{"compound": "PuThBa₂O₆", "space_group": "I4/m", "method": "r2SCAN meta-GGA", "energy of formation [eV/atom]": -3.46}
{"compound": "silicon diselenide", "space_group": "I4̄2d", "system": "V_Se", "method": "r²SCAN+rVV10 with HSE06 band edges", "emission width at 300 K (hole capture at charge -1) [eV]": 0.42}
{"compound": "AlSrGeH", "space_group": "P3m1", "system": "absolute temperature 600 K", "method": "r2SCAN meta-GGA", "frequency below which heat is carried (50%) [cm-1]": 73, "frequency below which heat is carried (90%) [cm-1]": 136}
{"compound": "ZnPbPAs", "space_group": "R3m", "method": "DFT-LDA", "energy of formation [eV/atom]": -0.01}
{"compound": "PtNa₂Se₂", "space_group": "Cmc2₁", "system": "ε_[010] = -1.2%, uniaxial", "method": "evGW@r²SCAN", "calculated smallest direct gap [eV]": 2.846}
{"compound": "PaY₂Tl₃S₆", "space_group": "C2/m", "method": "r²SCAN+rVV10", "site moments (Pa) [μB]": 0.96}
{"compound": "Pnma GeS(100) on Pm-3m RbCaF3(100)", "method": "r²SCAN+rVV10 with HSE06 band edges", "valence offset (film less substrate) [eV]": 3.46, "conduction offset (film less substrate) [eV]": -3.57}
{"compound": "rutile GeO2", "space_group": "P42/mnm", "system": "As on Ge's site next to a vacancy of Ge", "method": "r2SCAN meta-GGA", "remark": "the host may rearrange around As_Ge–v_Ge(0); As_Ge–v_Ge can rearrange into a lower defect", "metastable transition level above valence band (0/-1) [eV]": 0.31}